First-principles data

We ran r2SCAN+U on CsCo2PaO6 (Cmcm, #63) and found that its Cs-site Vzz is -13.3 ×10²¹ V/m², its EFG asymmetry parameter η at the Cs site is 0.95, its abs(CQ) for Cs is 1.10 MHz, its highest Cs NQR frequency is 0.213 MHz, its Co-site Vzz is 8.83 ×10²¹ V/m² and its EFG asymmetry parameter η at the Co site is 0.77.
We ran r2SCAN+rVV10 shifted to the HSE06 gap on C14H34N4O4 (P-1, #2) and found that its long-wavelength refractive index is 1.59, its electronic part of the relative permittivity (εel) is 2.51, its index of refraction at 589 nm is 1.60, its long-wavelength Δn is 0.070, its optical anisotropy Δn (589 nm) is 0.074 and its Abbe no. is 64.
We ran DFT (r2SCAN) on LiMoFeAl (F-43m, #216) and found that its per-atom electron population of the occupied Mo(4d) states is 5.4, its mean energy of the filled molybdenum 4d states measured from the Fermi level is -2.51 eV, its per-atom electron population of the occupied Fe(3d) states is 7.0, its mean energy of the filled iron 3d states measured from the Fermi level is -1.84 eV, its per-atom electron population of the occupied Al(3p) states is 2.5 and its mean energy of the filled aluminum 3p states measured from the Fermi level is -2.87 eV.
We ran PBEsol+DMFT on a neutral nitrogen monovacancy (next to 4 Hf and 2 Zr) in Hf2ZrNbN4 (P4/mmm, #123) (32 atoms/cell) and found that its largest lasting magnetic moment of any d shell in the paramagnetic regime is 0.148 Bohr magnetons and its largest unscreened (instantaneous) d-shell local moment is 1.614 Bohr magnetons.
When Ca3Ni6PtB2 (R-3m, #166) is calculated with DFT (r2SCAN), the L* is 79, the CIELAB a* is 1, the CIE b* is 4 and the C* is 5.
We ran SevenNet-0 (machine-learned potential) on TaNbGe (Fmmm, #69) (+2% uniaxial strain parallel to [001]) and found that its lowest optical-branch frequency at the BZ center (negative for an imaginary mode) is 60.62 cm-1.
When Y8AuGe3Te4 (R-3m, #166) is calculated with r2SCAN+rVV10, the optical absorption per unit volume of a small spherical particle in water between 400 and 700 nm is 14 μm²/μm³ and the optical absorption per unit volume of a small spherical particle in water between 700 and 1350 nm is 7.8 μm²/μm³.
When AcAlPuO6 (P312, #149) is calculated with DFT (r2SCAN), the electron mass m* in the basal (ab) plane is 23 m0 and the me*[001] is 49 m0.